Computed values

When Mn$_{4}$Rh$_{3}$Pt (space group P4/mmm) is calculated with r²SCAN, the shear modulus is 91 GPa and the Young's modulus is 231 GPa.
We ran r²SCAN on Hf$_{2}$Pd$_{3}$Ag (space group P4mm) and found that its shear modulus is 62.9 GPa, its Young's modulus is 167 GPa, its Poisson ratio is 0.33, its density is 12.6 g/cm³, its hydrostatic bulk modulus is 162 GPa and its universal anisotropy index is 0.89.
We ran r²SCAN on Y$_{2}$IrPdGa$_{4}$ (space group Amm2) and found that its shear modulus is 49.2 GPa, its Young's modulus is 129 GPa, its Poisson ratio is 0.31, its density is 8.59 g/cm³, its hydrostatic bulk modulus is 107 GPa and its universal anisotropy index is 0.83.
When LaPt4Si12 (space group Im-3) is calculated with r²SCAN, the shear modulus is 17.5 GPa, the Young's modulus is 50.6 GPa, the Poisson ratio is 0.44, the density is 7.10 g/cm³, the hydrostatic bulk modulus is 142 GPa and the universal anisotropy index is 2.5.
When RuIrZnGe (space group F$\bar{4}$3m) is calculated with r²SCAN, the shear modulus is 97.9 GPa, the Young's modulus is 259 GPa, the Poisson ratio is 0.32, the density is 13.3 g/cm³, the hydrostatic bulk modulus is 240 GPa and the universal anisotropy index is 0.08.
We ran r²SCAN on CrMnFeAl (space group R3m) and found that its shear modulus is 60.5 GPa, its Young's modulus is 152 GPa, its Poisson ratio is 0.26, its density is 6.11 g/cm³, its hydrostatic bulk modulus is 104 GPa and its universal anisotropy index is 6.1.
We ran r²SCAN on CaNiZnGe$_{2}$ (space group I$\bar{4}$m2) and found that its shear modulus is 42.9 GPa, its Young's modulus is 111 GPa, its Poisson ratio is 0.29, its density is 5.93 g/cm³, its hydrostatic bulk modulus is 86.4 GPa and its universal anisotropy index is 0.26.
We ran r²SCAN+U+rVV10 on Ba$_{4}$YZnRuMoO$_{12}$ (space group Pmmn) and found that its shear modulus is 74 GPa and its Young's modulus is 191 GPa.